Calculated properties

Q: What does HSE06+D3 give for α-lithium zinc phosphate?
A: The unit cell volume (224 atoms) is 2607 Å³.

Task: estimate the PBEsol result for HfV5 (Cmmm).
Answer: unit cell volume (Z = 2) 172.1 Å³